ZrCuGeSi in P4/nmm, (113) surface by r2SCAN => surface energy per unit area 1.60 J/m²
orthorhombic MgB4(100)/cubic InP(111)B by r2SCAN+rVV10 => ideal work of separation 1.36 J/m², shortest film–substrate distance 1.96 Å
Ge2Bi2Te5 in P1, P1 ordered phase, 44% dissimilar pairs by r2SCAN => ΔE relative to the Cm configuration -2.713 meV/atom
Nb3GaC in Cmcm by r2SCAN with the coupling to phonons => γ (r2SCAN) 8.18 mJ/(mol K²)
Ca4BiNTe in Cmcm, at 300 K by r2SCAN+rVV10 => lattice contribution to the thermal conductivity along a within one grain of size 100 nm 2.5 W m⁻¹ K⁻¹, intragrain lattice thermal conductivity along b for a grain size of 100 nm 1.1 W m⁻¹ K⁻¹, κL along c in a single 100 nm grain 2.6 W m⁻¹ K⁻¹
LaY2Pt9 in R-3m by r2SCAN => spectral reflectance R(λ) at 450 nm 60 %, spectral reflectance R(λ) at 550 nm 63 %, spectral reflectance R(λ) at 633 nm 63 %, spectral reflectance R(λ) at 650 nm 62 %
KNa2CrO4 in I222 by r2SCAN+U => me*[010] 2.7 m_0, effective electron mass in the a direction 4.7 m_0, effective electron mass in the c direction 14 m_0
Nb3S4(11-20) surface in P6_3/m by r2SCAN => surface energy per unit area 0.92 J/m²